| compound | space group | system | method | remark | result |
|---|---|---|---|---|---|
| Er3O2F5 | #62 | point defect H(i) | r²SCAN+rVV10, against HSE06's band edges | 4f levels left out | ionisation energy of the defect's deepest level with respect to the closer band edge 3.48 eV; donor level below the CBM 3.48 eV; acceptor ionization energy ΔE_A from the valence band edge 4.08 eV; formation energy of H_i⁺ at the VBM -2.00 eV |
| α-tin monoxide | #129 | point defect H(i) | a hydrogen-like model (on r²SCAN+rVV10's band mass) | a hydrogen-like estimate | ionisation energy of the defect's deepest level with respect to the closer band edge 0.01 eV; donor level below the CBM 0.01 eV |
| Hg2TlI | #63 | point defect H(i) | r²SCAN+rVV10, against HSE06's band edges | - | ionisation energy of the defect's deepest level with respect to the closer band edge 0.11 eV; donor level below the CBM 0.11 eV; formation energy of H_i⁺ at the VBM 1.72 eV |
| magnesium fluoride | #60 | point defect Al(i) | r²SCAN, against HSE06's band edges | - | ionisation energy of the defect's deepest level with respect to the closer band edge 2.49 eV |
| MgHg2Te3 | #9 | point defect H(i) | r²SCAN+rVV10, against HSE06's band edges | - | ionisation energy of the defect's deepest level with respect to the closer band edge 0.10 eV; donor level below the CBM 0.10 eV; acceptor ionization energy ΔE_A from the valence band edge 0.96 eV; formation energy of H_i⁺ at the VBM 0.89 eV |